According to r²SCAN, orthorhombic TaGaAl (space group Cmcm) has a Ta 5d contribution to N(E_F) in states per eV per Ta atom of 0.57, a Ga 4s contribution to N(E_F) in states per eV per Ga atom of 0.014, a Ga 4p contribution to N(E_F) in states per eV per Ga atom of 0.082 and an Al 3p contribution to N(E_F) in states per eV per Al atom of 0.12.